DFT results

Crystal & Space group & Case & measured & Functional & Remark & Result \\
\hline
Hf$_2$NiIr & #11 & - & - & DFT (r2SCAN) & - & ρλ along the worst axis 19.1 ×10⁻¹⁶ Ω m² \\
NiCo(TeO$_3$)$_2$ & #5 & 300 K & - & r2SCAN+U & - & lattice thermal conductivity κ$_L$ 2.7 W/m·K; isotopically pure lattice thermal conductivity 2.7 W/m·K; phonon thermal conductivity for a grain size of 100 nm 2.0 W/m·K; lattice thermal diffusivity (D$_{lat}$) 1.2 mm²/s; isochoric volumetric heat capacity 2.27 MJ/(m³ K); specific-heat-weighted anharmonic phonon linewidth in percent of frequency 3.0 \\
Tl$_2$ScSbTe$_4$ & #10 & - & - & r2SCAN+rVV10 shifted to the HSE06 gap & - & refractive index at 589 nm for light polarized along b 5.57; refractive index n at 32° from [100] (λ = 589 nm) 5.73; RI at 589 nm (50° from the c axis) 6.20 \\
ordered Ca$_3$SbAs$_{0.5}$P$_{0.5}$ & #14 & Sb vacancy (VSb), at the chemical potential limit most favorable to the defect & - & r2SCAN+rVV10 with HSE06 band edges & - & defect formation energy at the valence band maximum (q = +3) -0.15 eV; defect formation energy at the valence band maximum (q = +2) 0.21 eV; defect formation energy at the valence band maximum (q = +1) 1.05 eV; defect formation energy at the valence band maximum (q = 0) 2.49 eV; defect formation energy at the valence band maximum (q = -1) 4.67 eV \\
InP(110) on AlSb(110) & - & - & - & r2SCAN+rVV10 with dielectric-dependent hybrid r2SCAN band edges & this method missed its lab check & CBM of the film relative to the substrate -0.84 eV \\
Ba$_3$Al$_3$Ge$_2$SbO$_{14}$ & #150 & - & - & DFT (PBEsol) & - & G$_H$ 46.08 GPa; VRH Young's modulus 120.2 GPa; C11 149.6 GPa; C12 71.14 GPa; C13 76.20 GPa \\
InP(110)/CuGaTe$_2$(110) interface & - & - & - & r2SCAN+rVV10 & - & separation work 1.32 J/m2; minimum distance across the interface 2.22 Å; interface dipole -0.01 eV \\
MgPb$_2$As$_2$ & #36 & - & - & r2SCAN+rVV10 & - & valence-band separation E$_{v1}$ − E$_{v2}$ 0.28 eV \\
film of crystalline Mo$_3$HfN$_4$ on Al$_2$O$_3$, interfacial oxygen 4.5 nm⁻² & - & - & - & r2SCAN with HSE06 band edges & a learned potential made the glass; doubtful & hole Schottky barrier 3.036 eV \\
Er$_3$CuSnS$_7$ & #173 & vanadium-for-Sn substitution & - & r2SCAN with HSE06 band edges & - & number of unpaired spins in charge state +1 0.00; number of unpaired spins in charge state 0 1; number of unpaired spins in charge state -1 2; number of unpaired spins in charge state -3 2 \\
alpha-ZrCr$_2$ & - & - & - & LAK & in the listed cell's axes, as a mean over any domains of the calculated I4_122 structure & C11 154 GPa; C12 46.1 GPa; C13 46.1 GPa; C33 154 GPa; C44 56.0 GPa; C66 56.0 GPa \\
tungsten(IV) telluride (WTe$_2$) & #194 & - & WTe2 (Pmn21): formation enthalpy -38 kJ/mol (single crystal, 298.15 K, fluorine combustion calorimetry) & rev-vdW-DF2 & - & heat of formation 0.08 eV/atom \\